Simulation summary

compound; symmetry; theory; spectral position of the reflectivity minimum [nm]; reflectance R(λ_dip) [%]
GaRhZn2; P63/mmc; r²SCAN; 550; 42
AlLa2Rh2; Immm; r²SCAN; 480; 46
Fe2GeSi; P4/mmm; r²SCAN; 510; 47
Ir2NiSc4; R-3m; r²SCAN; 430; 37
AcCuLaS4; P21/m; r²SCAN; 630; 20
BaGaRuZn2; P4/mmm; r²SCAN; 420; 32
CaLaGa; P63/mmc; r²SCAN; 720; 53
BiMg4Sn2; P21/m; r²SCAN; 570; 64